Computed values

PBEsol+DMFT gives hexagonal La₃RhIn₃Sn₂ (space group P6̄2m, #189) an electronic specific-heat coefficient γ of 8.883 mJ/(mol K²). PBEsol+DMFT gives orthorhombic Ta₂ZrMoC₄ (space group Pmmm, #47) an electronic specific-heat coefficient γ of 6.680 mJ/(mol K²). r2SCAN predicts that La6N5 (space group C2/m) has a formation energy relative to the convex hull of 0.0 meV/atom, a cohesive energy Ec of 5.73 eV atom⁻¹, a total density of states (TDOS) at EF of 0.31 per eV per atom, an unrenormalised electronic heat capacity coefficient of 8.1 mJ/(mol K²) and a density of 6.70 g/cm³. r2SCAN gives orthorhombic Ta₄VFe₃ (space group Pmmm, #47) a formation energy relative to the convex hull of 79 meV/atom, a cohesive energy Ec of 6.34 eV atom⁻¹, a total density of states (TDOS) at EF of 0.84 per eV per atom, an unrenormalised electronic heat capacity coefficient of 15.84 mJ/(mol K²), a density of 13.4 g/cm³ and a heat of formation with spin-orbit effects included of -0.041 eV atom⁻¹. r2SCAN predicts that La2CrGa6 (space group Fm-3m) has a formation energy relative to the convex hull of 18 meV/atom, a cohesive energy Ec of 3.75 eV atom⁻¹, a total density of states (TDOS) at EF of 0.38 per eV per atom, an unrenormalised electronic heat capacity coefficient of 8.19 mJ/(mol K²) and a density of 6.67 g/cm³. r2SCAN predicts that HfTiNb14 (space group Cmmm) has a formation energy relative to the convex hull of 29 meV/atom, a cohesive energy Ec of 6.29 eV atom⁻¹, a total density of states (TDOS) at EF of 1.46 per eV per atom, an unrenormalised electronic heat capacity coefficient of 54.9 mJ/(mol K²), a density of 8.71 g/cm³ and a heat of formation with spin-orbit effects included of 0.027 eV atom⁻¹. PBEsol+DMFT predicts that tetragonal RuCoAl₂ (space group P4/mmm, #123) has an electronic specific-heat coefficient γ of 5.104 mJ/(mol K²). r2SCAN gives NiSn with copper occupying 1 out of 10 nickel sites a relative formation volume of -10.2 %, a formation enthalpy of -0.251 eV/atom and an energy above the convex hull of competing phases of -0.00027 eV/atom. r2SCAN gives orthorhombic Hf₂Fe₂In (space group Cmmm, #65) a formation energy relative to the convex hull of 132 meV/atom, a cohesive energy Ec of 5.01 eV atom⁻¹, a total density of states (TDOS) at EF of 0.62 per eV per atom, an unrenormalised electronic heat capacity coefficient of 7.25 mJ/(mol K²), a density of 10.95 g/cm³ and a heat of formation with spin-orbit effects included of -0.129 eV atom⁻¹. PET-OMat, harmonic, at constant volume, on a structure that the potential relaxed and DFT didn't gives tetragonal VCu₂Zn (space group P4/mmm, #123) a MLIP harmonic CV(298 K) of 94.0 J/(mol K). r2SCAN predicts that tetragonal Ti₄NiAl₁₁ (space group P4mm, #99) has a formation energy relative to the convex hull of 58 meV/atom, a cohesive energy Ec of 4.36 eV atom⁻¹, a total density of states (TDOS) at EF of 0.32 per eV per atom, an unrenormalised electronic heat capacity coefficient of 12.3 mJ/(mol K²) and a density of 3.73 g/cm³. PBEsol+DMFT gives orthorhombic TiMoFe (space group Imma, #74) (using the ScMoFe cell parameters) an electronic specific-heat coefficient γ of 10.719 mJ/(mol K²).